Calculated properties

r2SCAN run on YSc2MgPd4 (R-3m) finished: EFG tensor eigenvalue V_zz for Mg = -0.38 ×10²¹ V/m², electric field gradient asymmetry η at the magnesium nucleus = 0.00, unsigned quadrupole coupling constant (QCC) of Mg = 1.85 MHz, highest nuclear quadrupole resonance frequency of magnesium = 0.555 MHz
r2SCAN run on Ni₃Ge (I4/mmm) finished: EFG tensor eigenvalue V_zz for Ge = -0.64 ×10²¹ V/m², electric field gradient asymmetry η at the germanium nucleus = 0.00, unsigned quadrupole coupling constant (QCC) of Ge = 3.05 MHz, highest nuclear quadrupole resonance frequency of germanium = 0.509 MHz
r2SCAN run on LiCuSe (Pnma) finished: EFG tensor eigenvalue V_zz for Li = -0.031 ×10²¹ V/m², electric field gradient asymmetry η at the lithium nucleus = 0.43, unsigned quadrupole coupling constant (QCC) of Li = 0.030 MHz, highest nuclear quadrupole resonance frequency of lithium = 0.015 MHz, EFG tensor eigenvalue V_zz for Cu = -0.51 ×10²¹ V/m², electric field gradient asymmetry η at the copper nucleus = 0.19
r2SCAN run on Ca₅Sn₃O (I4/mcm) finished: EFG tensor eigenvalue V_zz for O = -0.15 ×10²¹ V/m², electric field gradient asymmetry η at the oxygen nucleus = 0.00, unsigned quadrupole coupling constant (QCC) of O = 0.093 MHz, highest nuclear quadrupole resonance frequency of oxygen = 0.028 MHz
r2SCAN+U run on fredrikssonite (Mg₂MnO₂(BO₃)) finished: EFG tensor eigenvalue V_zz for Mn = 5.44 ×10²¹ V/m², electric field gradient asymmetry η at the manganese nucleus = 0.93, unsigned quadrupole coupling constant (QCC) of Mn = 43.4 MHz, highest nuclear quadrupole resonance frequency of manganese = 11.6 MHz, EFG tensor eigenvalue V_zz for B = 2.78 ×10²¹ V/m², electric field gradient asymmetry η at the boron nucleus = 0.03
r2SCAN+rVV10 run on Cs₅PdAs₂ (P6₃/mmc) finished: EFG tensor eigenvalue V_zz for As = -5.91 ×10²¹ V/m², electric field gradient asymmetry η at the arsenic nucleus = 0.00, unsigned quadrupole coupling constant (QCC) of As = 44.5 MHz, highest nuclear quadrupole resonance frequency of arsenic = 22.2 MHz
r2SCAN+U+rVV10 run on Pb₂MnI₆ (P3̄1m) finished: EFG tensor eigenvalue V_zz for Pb = 3.01 ×10²¹ V/m², electric field gradient asymmetry η at the lead nucleus = 0.00, EFG tensor eigenvalue V_zz for Mn = -0.27 ×10²¹ V/m², electric field gradient asymmetry η at the manganese nucleus = 0.00, unsigned quadrupole coupling constant (QCC) of Mn = 2.17 MHz, highest nuclear quadrupole resonance frequency of manganese = 0.651 MHz
r2SCAN+U run on Mn₃W(PO₄)₆ (R3) finished: EFG tensor eigenvalue V_zz for W = -0.77 ×10²¹ V/m², electric field gradient asymmetry η at the tungsten nucleus = 0.00
r2SCAN run on V5Cr4Mn (P4/mmm) finished: EFG tensor eigenvalue V_zz for Mn = -1.75 ×10²¹ V/m², electric field gradient asymmetry η at the manganese nucleus = 0.00, unsigned quadrupole coupling constant (QCC) of Mn = 13.9 MHz, highest nuclear quadrupole resonance frequency of manganese = 4.18 MHz
r2SCAN run on BaIrAl₂ (Cmcm) finished: EFG tensor eigenvalue V_zz for Ba = -17.3 ×10²¹ V/m², electric field gradient asymmetry η at the barium nucleus = 0.62, unsigned quadrupole coupling constant (QCC) of Ba = 98.5 MHz, highest nuclear quadrupole resonance frequency of barium = 52.3 MHz, EFG tensor eigenvalue V_zz for Al = 4.05 ×10²¹ V/m², electric field gradient asymmetry η at the aluminum nucleus = 0.03
r2SCAN run on Ra₂Sc₂O₅ (Pbam) finished: EFG tensor eigenvalue V_zz for Ra = -19.3 ×10²¹ V/m², electric field gradient asymmetry η at the radium nucleus = 0.85, EFG tensor eigenvalue V_zz for Sc = 4.59 ×10²¹ V/m², electric field gradient asymmetry η at the scandium nucleus = 0.14, unsigned quadrupole coupling constant (QCC) of Sc = 24.4 MHz, highest nuclear quadrupole resonance frequency of scandium = 5.22 MHz
r2SCAN+U run on CuF₂ (Pbca) finished: EFG tensor eigenvalue V_zz for Cu = -20.9 ×10²¹ V/m², electric field gradient asymmetry η at the copper nucleus = 0.06, unsigned quadrupole coupling constant (QCC) of Cu = 111 MHz, highest nuclear quadrupole resonance frequency of copper = 55.5 MHz, EFG tensor eigenvalue V_zz for F = 10.7 ×10²¹ V/m², electric field gradient asymmetry η at the fluorine nucleus = 0.82
r2SCAN run on MoRhPt₂ (I4̄m2) finished: EFG tensor eigenvalue V_zz for Mo = 2.62 ×10²¹ V/m², electric field gradient asymmetry η at the molybdenum nucleus = 0.00, unsigned quadrupole coupling constant (QCC) of Mo = 1.39 MHz, highest nuclear quadrupole resonance frequency of molybdenum = 0.418 MHz, EFG tensor eigenvalue V_zz for Rh = -0.90 ×10²¹ V/m², electric field gradient asymmetry η at the rhodium nucleus = 0.00
r2SCAN run on Rh₃CuB₂ (C2/m) finished: EFG tensor eigenvalue V_zz for Cu = 0.35 ×10²¹ V/m², electric field gradient asymmetry η at the copper nucleus = 0.82, unsigned quadrupole coupling constant (QCC) of Cu = 1.85 MHz, highest nuclear quadrupole resonance frequency of copper = 1.03 MHz
r2SCAN+rVV10 run on C₁₈H₁₂N₂O₄Zn (P1̄) finished: EFG tensor eigenvalue V_zz for Zn = -3.09 ×10²¹ V/m², electric field gradient asymmetry η at the zinc nucleus = 0.97, unsigned quadrupole coupling constant (QCC) of Zn = 9.12 MHz, highest nuclear quadrupole resonance frequency of zinc = 2.42 MHz
r2SCAN run on BaPtF₆ (R3̄m) finished: EFG tensor eigenvalue V_zz for Ba = 1.68 ×10²¹ V/m², electric field gradient asymmetry η at the barium nucleus = 0.00, unsigned quadrupole coupling constant (QCC) of Ba = 9.60 MHz, highest nuclear quadrupole resonance frequency of barium = 4.80 MHz, EFG tensor eigenvalue V_zz for F = 21.2 ×10²¹ V/m², electric field gradient asymmetry η at the fluorine nucleus = 0.18
r2SCAN run on Sc3Zn (Immm) finished: EFG tensor eigenvalue V_zz for Zn = -0.62 ×10²¹ V/m², electric field gradient asymmetry η at the zinc nucleus = 0.79, unsigned quadrupole coupling constant (QCC) of Zn = 1.83 MHz, highest nuclear quadrupole resonance frequency of zinc = 0.501 MHz
r2SCAN run on Ca₂Ni₃IrSi₄ (P4̄m2) finished: EFG tensor eigenvalue V_zz for Ca = 0.86 ×10²¹ V/m², electric field gradient asymmetry η at the calcium nucleus = 0.27, unsigned quadrupole coupling constant (QCC) of Ca = 0.845 MHz, highest nuclear quadrupole resonance frequency of calcium = 0.180 MHz
r2SCAN+U run on AgMnF₆ (I4/mmm) finished: EFG tensor eigenvalue V_zz for Ag = -27.6 ×10²¹ V/m², electric field gradient asymmetry η at the silver nucleus = 0.00, EFG tensor eigenvalue V_zz for Mn = -6.12 ×10²¹ V/m², electric field gradient asymmetry η at the manganese nucleus = 0.00, unsigned quadrupole coupling constant (QCC) of Mn = 48.9 MHz, highest nuclear quadrupole resonance frequency of manganese = 14.7 MHz
r2SCAN+U+rVV10 run on Mn₂PdO₆ (P3̄1m) finished: EFG tensor eigenvalue V_zz for Mn = 2.12 ×10²¹ V/m², electric field gradient asymmetry η at the manganese nucleus = 0.00, unsigned quadrupole coupling constant (QCC) of Mn = 17.0 MHz, highest nuclear quadrupole resonance frequency of manganese = 5.09 MHz, EFG tensor eigenvalue V_zz for O = 6.23 ×10²¹ V/m², electric field gradient asymmetry η at the oxygen nucleus = 0.83
r2SCAN run on Hf₂Zn₂In (P4/mbm) finished: EFG tensor eigenvalue V_zz for Hf = 25.5 ×10²¹ V/m², electric field gradient asymmetry η at the hafnium nucleus = 0.26, unsigned quadrupole coupling constant (QCC) of Hf = 2078 MHz, highest nuclear quadrupole resonance frequency of hafnium = 442 MHz, EFG tensor eigenvalue V_zz for Zn = -2.34 ×10²¹ V/m², electric field gradient asymmetry η at the zinc nucleus = 0.69
r2SCAN run on HfNiPdPt (Pmmm) finished: EFG tensor eigenvalue V_zz for Ni = -2.99 ×10²¹ V/m², electric field gradient asymmetry η at the nickel nucleus = 0.00
r2SCAN run on KCaBO₃ (C2/m) finished: EFG tensor eigenvalue V_zz for Ca = 2.70 ×10²¹ V/m², electric field gradient asymmetry η at the calcium nucleus = 0.10, unsigned quadrupole coupling constant (QCC) of Ca = 2.66 MHz, highest nuclear quadrupole resonance frequency of calcium = 0.569 MHz, EFG tensor eigenvalue V_zz for B = 2.65 ×10²¹ V/m², electric field gradient asymmetry η at the boron nucleus = 0.02
r2SCAN+rVV10 run on Y8Pt3Te4S (R-3m) finished: EFG tensor eigenvalue V_zz for S = 1.00 ×10²¹ V/m², electric field gradient asymmetry η at the sulfur nucleus = 0.00, unsigned quadrupole coupling constant (QCC) of S = 1.67 MHz, highest nuclear quadrupole resonance frequency of sulfur = 0.835 MHz
r2SCAN run on AcCoH₆ (R3̄m) finished: EFG tensor eigenvalue V_zz for H = 1.07 ×10²¹ V/m², electric field gradient asymmetry η at the hydrogen nucleus = 0.34, unsigned quadrupole coupling constant (QCC) of H = 0.074 MHz, highest nuclear quadrupole resonance frequency of hydrogen = 0.062 MHz
r2SCAN run on In₁₂GaSn₃ (P4/mmm) finished: EFG tensor eigenvalue V_zz for Ga = 1.72 ×10²¹ V/m², electric field gradient asymmetry η at the gallium nucleus = 0.00, unsigned quadrupole coupling constant (QCC) of Ga = 7.12 MHz, highest nuclear quadrupole resonance frequency of gallium = 3.56 MHz
r2SCAN+rVV10 run on Cs₂KTlAs₂ (Ibam) finished: EFG tensor eigenvalue V_zz for Cs = -8.17 ×10²¹ V/m², electric field gradient asymmetry η at the cesium nucleus = 0.36, unsigned quadrupole coupling constant (QCC) of Cs = 0.678 MHz, highest nuclear quadrupole resonance frequency of cesium = 0.143 MHz, EFG tensor eigenvalue V_zz for K = 2.38 ×10²¹ V/m², electric field gradient asymmetry η at the potassium nucleus = 0.98
r2SCAN run on LaRu2As2 (P4/nmm) finished: EFG tensor eigenvalue V_zz for La = -0.48 ×10²¹ V/m², electric field gradient asymmetry η at the lanthanum nucleus = 0.00, unsigned quadrupole coupling constant (QCC) of La = 2.37 MHz, highest nuclear quadrupole resonance frequency of lanthanum = 0.508 MHz
r2SCAN+rVV10 run on Nb₃SeI₃Br₄ (P3m1) finished: EFG tensor eigenvalue V_zz for Nb = -8.14 ×10²¹ V/m², electric field gradient asymmetry η at the niobium nucleus = 0.05, unsigned quadrupole coupling constant (QCC) of Nb = 63.0 MHz, highest nuclear quadrupole resonance frequency of niobium = 10.5 MHz, EFG tensor eigenvalue V_zz for Se = -3.76 ×10²¹ V/m², electric field gradient asymmetry η at the selenium nucleus = 0.00
r2SCAN run on TiPd₃Sn (Cmcm) finished: EFG tensor eigenvalue V_zz for Ti = -0.83 ×10²¹ V/m², electric field gradient asymmetry η at the titanium nucleus = 0.24, unsigned quadrupole coupling constant (QCC) of Ti = 4.94 MHz, highest nuclear quadrupole resonance frequency of titanium = 1.05 MHz, EFG tensor eigenvalue V_zz for Sn = 2.60 ×10²¹ V/m², electric field gradient asymmetry η at the tin nucleus = 0.38
r2SCAN+rVV10 run on YMnInSe₃ (Cmcm) finished: EFG tensor eigenvalue V_zz for In = 1.82 ×10²¹ V/m², electric field gradient asymmetry η at the indium nucleus = 0.09, unsigned quadrupole coupling constant (QCC) of In = 34.0 MHz, highest nuclear quadrupole resonance frequency of indium = 5.66 MHz
r2SCAN+U run on MnTiO₄ (Cccm) finished: EFG tensor eigenvalue V_zz for Mn = 1.45 ×10²¹ V/m², electric field gradient asymmetry η at the manganese nucleus = 0.52, unsigned quadrupole coupling constant (QCC) of Mn = 11.6 MHz, highest nuclear quadrupole resonance frequency of manganese = 3.32 MHz, EFG tensor eigenvalue V_zz for Ti = 4.51 ×10²¹ V/m², electric field gradient asymmetry η at the titanium nucleus = 0.64